DFT results

formula & space group & functional & result \\
\hline
chalcopyrite MnGeAs$_2$ & - & HSE06+D3 & volume of the conventional unit cell 365.8 Å³; number of formula units Z 4; volume per atom 22.86 Å³ \\
Ag2ZnGeSeTe3 & Cm & r2SCAN & unit cell volume 465.5 Å³; number of formula units Z 2 \\
CaU$_3$Ti$_8$O$_{24}$ & P$\bar{1}$, no. 2 & r2SCAN+U & cell volume (36 atoms) 446.4 Å³; volume per atom 12.40 Å³ \\
Sr$_2$SeTe & R$\bar{3}$m, no. 166 & LDA & unit cell volume (hexagonal axes, 12 atoms) 380.5 Å³ \\
AlNbO$_4$ & Pmma, no. 51 & MACE-MPA-0 (machine-learned potential) & unit-cell volume (12 atoms) 163.0 Å³; volume per atom 13.58 Å³ \\
CuGeAsS & R3m, no. 160 & PBEsol & unit cell volume (hexagonal axes) 236.6 Å³; number of formula units Z 3 \\
Zn$_2$Ga$_2$O$_5$ & C222$_1$, no. 20 & r2SCAN & unit cell volume (144 atoms) 1531 Å³ \\
UPtIn & P-62m & r2SCAN & volume of the conventional unit cell 200.4 Å³; number of atoms in the cell 9; volume per atom 22.27 Å³ \\
4H-PbI$_2$ & P6$_3$mc, no. 186 & HSE06+D3 & unit-cell volume 242.0 Å³; number of atoms in the cell 6; volume per atom 40.33 Å³ \\
Au$_4$LiPd$_2$ & Immm, no. 71 & r2SCAN & unit cell volume (Z = 2) 225.8 Å³; volume per atom 16.13 Å³ \\
Fe$_4$CoAl$_2$ & R$\bar{3}$m, no. 166 & r2SCAN & unit cell volume (hexagonal axes, 42 atoms) 502.7 Å³ \\
Ti2CuSb3 & P-4m2 & r2SCAN+rVV10 & unit-cell volume 117.1 Å³; number of atoms in the cell 6 \\